Calculated properties

| crystal | symmetry | case | functional | resistivity times mean free path, ρλ (in the basal plane) [10⁻¹⁶ Ω m²] | resistivity times mean free path, ρλ (along c) [10⁻¹⁶ Ω m²] |
|---|---|---|---|---|---|
| tetragonal MgSc₂Zr | P4mm | - | r²SCAN | 14.87 | 53.74 |
| Al2Y | I4/mmm | on the lattice of Mg2Y | r²SCAN | 9.353 | 14.42 |